Computed values

When TaW3 (space group P4/mmm) is calculated with r²SCAN, the unit cell volume is 65.24 Å³ and the number of formula units Z is 1.
When Nb6InGa (space group Pm-3) is calculated with PET-MAD-S 1.6 (machine-learned potential), the unit cell volume is 144.4 Å³ and the number of formula units Z is 1.
When In5Te6 (space group C2/m) is calculated with r2SCAN+rVV10, the unit cell volume is 668.8 Å³ and the number of atoms in the cell is 22.
When Zr4Co3NiSi4 (space group I-42m) is calculated with SevenNet-0 (machine-learned potential), the unit cell volume (24 atoms) is 396.2 Å³.